Simulation summary

## KPdNb7O19 in #7
r2SCAN meta-GGA results
cell volume V: 714.6 Å³
number of atoms in the cell: 56
volume per atom: 12.76 Å³

## TiPt7 in #139
r2SCAN meta-GGA results
cell volume V: 243.6 Å³
number of atoms in the cell: 16
volume per atom: 15.22 Å³

## Co3Cu3C2 in R32
DFT (PBEsol) results
volume of the conventional unit cell (hexagonal axes): 236.5 Å³
number of atoms in the cell: 24
volume per atom: 9.856 Å³

## InTe7S16 in #166
HSE06+D3 results
volume of the conventional unit cell (hexagonal axes): 1650 Å³
number of formula units Z: 3

## Ge2Si in #12
Tersoff (force field) results
cell volume (Z = 8): 521.1 Å³
volume per atom: 21.71 Å³

## ZnCd3Se2Te2 in #35
DFT (PBEsol) results
unit cell volume (16 atoms): 471.1 Å³

## Li2PtSe2 in Cmc21
r2SCAN+rVV10 results
cell volume: 374.8 Å³
number of atoms in the cell: 20
volume per atom: 18.74 Å³

## InGeTe3 in #148
HSE06+D3 results
unit cell volume (hexagonal axes, Z = 6): 962.9 Å³

## Hf3SiO8 in P2/m
PET-OMat-S+D3(BJ) (machine-learned potential) results
volume of the conventional unit cell: 136.4 Å³
number of atoms in the cell: 12

## Ga2AlN3 in I-4m2
DFT (PBEsol) results
unit-cell volume: 132.8 Å³
number of atoms in the cell: 12

## RbAlS2 in I-4
r2SCAN+rVV10 results
conventional cell volume (Z = 10): 1012 Å³
volume per atom: 25.31 Å³

## CoFe2Se4 in #11
r2SCAN meta-GGA results
volume of the conventional unit cell (Z = 2): 334.5 Å³
volume per atom: 23.89 Å³

## ThS3 in #11
r2SCAN+rVV10 results
unit cell volume (8 atoms): 204.7 Å³

## FePd2Ni4 in #12
PET-OMat-S (machine-learned potential) results
conventional cell volume: 169.7 Å³
number of atoms in the cell: 14

## cadmium(II) telluride (CdTe) in #136
r2SCAN+rVV10 results
unit-cell volume: 291.3 Å³
number of formula units Z: 4

## LiCd4Ge5O14(OH) in P-1
r2SCAN meta-GGA results
cell volume: 662.0 Å³
number of formula units Z: 2

## TiRu2MoN4 in #164
SevenNet-0 (machine-learned potential) results
volume of the unit cell (8 atoms): 86.31 Å³

## ordered Ga0.75Al0.25P in #121
SevenNet-l3i5 (machine-learned potential) results
unit cell volume: 666.6 Å³
number of atoms in the cell: 32
volume per atom: 20.83 Å³

## MnVO4 in I41md
r2SCAN meta-GGA results
conventional cell volume: 228.7 Å³
number of formula units Z: 4

## Ca3AgAu in #6
r2SCAN meta-GGA results
unit cell volume (10 atoms): 301.1 Å³

## Ga5SnSb3Te in #1
r2SCAN+rVV10 results
volume of the unit cell (10 atoms): 288.5 Å³

## Sc5RuAl4 in P4/mmm
r2SCAN meta-GGA results
unit cell volume: 186.1 Å³
number of atoms in the cell: 10

## Cr2VTe3 in #193
r2SCAN+rVV10 results
volume of the conventional unit cell: 276.6 Å³
number of formula units Z: 2

## Rb2GeBr2I2 in #139
DFT-LDA results
conventional cell volume: 500.2 Å³
number of atoms in the cell: 14

## La2YAlO6 in P3m1
AM05 results
cell volume (Z = 1): 136.1 Å³

## AgCuIn2SeS3 in #1
DFT (PBEsol) results
cell volume: 184.2 Å³
number of atoms in the cell: 8
volume per atom: 23.03 Å³

## CuZnGaTe3 in #20
HSE06 hybrid DFT results
volume of the unit cell: 673.9 Å³
number of atoms in the cell: 24

## La2ZrCo9 in #166
r2SCAN meta-GGA results
unit-cell volume (hexagonal axes): 535.0 Å³
number of atoms in the cell: 36
volume per atom: 14.86 Å³

## NbV3Ni8 in Immm
PET-OMat-S (machine-learned potential) results
cell volume V (Z = 2): 288.8 Å³

## calcium subnitride (Ca2N) in #166
DFT (PBE) results
volume of the unit cell (hexagonal axes, Z = 3): 217.2 Å³

## CdZrO3 in Pnma
HSE06 hybrid DFT results
unit cell volume: 252.7 Å³
number of atoms in the cell: 20

## Ni2Y in #227
DFT (PBE) results
unit cell volume: 370.9 Å³
number of formula units Z: 8